First-principles data

- Nb6MnGa (space group Pm-3): r2SCAN optical reflectivity R at 450 nm 59 %, optical reflectivity R at 550 nm 62 %, optical reflectivity R at 633 nm 66 %, optical reflectivity R at 650 nm 66 %
- La2Rh2Cu (space group C2/c, #15): r2SCAN optical reflectivity R at 450 nm 52 %, optical reflectivity R at 550 nm 52 %, optical reflectivity R at 633 nm 53 %, optical reflectivity R at 650 nm 53 %
- InTa2S4 (space group Imm2, #44): r2SCAN optical reflectivity R at 450 nm 32 %, optical reflectivity R at 550 nm 31 %, optical reflectivity R at 633 nm 29 %, optical reflectivity R at 650 nm 29 %
- CaPt5As2 (space group Immm, #71): r2SCAN optical reflectivity R at 450 nm 45 %, optical reflectivity R at 550 nm 51 %, optical reflectivity R at 633 nm 52 %, optical reflectivity R at 650 nm 52 %
- Y2Rh2Cu15 (space group R-3m, #166): r2SCAN optical reflectivity R at 450 nm 62 %, optical reflectivity R at 550 nm 64 %, optical reflectivity R at 633 nm 67 %, optical reflectivity R at 650 nm 68 %
- Ba2ScCmO6 (space group Fm-3m, #225): r2SCAN optical reflectivity R at 450 nm 14 %, optical reflectivity R at 550 nm 10 %, optical reflectivity R at 650 nm 10 %
- Ca2YHfP4 (space group P2/m, #10): r2SCAN optical reflectivity R at 450 nm 31 %, optical reflectivity R at 550 nm 35 %, optical reflectivity R at 633 nm 35 %, optical reflectivity R at 650 nm 36 %
- fcc NbH2: r2SCAN optical reflectivity R at 450 nm 51 %, optical reflectivity R at 550 nm 44 %, optical reflectivity R at 633 nm 49 %, optical reflectivity R at 650 nm 50 %
- Y4ScCu5 (space group P4/mmm): r2SCAN optical reflectivity R at 450 nm 33 %, optical reflectivity R at 550 nm 39 %, optical reflectivity R at 633 nm 47 %, optical reflectivity R at 650 nm 53 %
- Y5RuPt2 (space group Pbam, #55): r2SCAN optical reflectivity R at 450 nm 47 %, optical reflectivity R at 550 nm 48 %, optical reflectivity R at 633 nm 50 %, optical reflectivity R at 650 nm 51 %
- BaRh2In2 (space group C2/m, #12): r2SCAN optical reflectivity R at 450 nm 56 %, optical reflectivity R at 550 nm 56 %, optical reflectivity R at 633 nm 57 %, optical reflectivity R at 650 nm 57 %
- La2PdPt3As4 (space group P-4m2, #115): r2SCAN optical reflectivity R at 450 nm 46 %, optical reflectivity R at 550 nm 44 %, optical reflectivity R at 633 nm 43 %, optical reflectivity R at 650 nm 43 %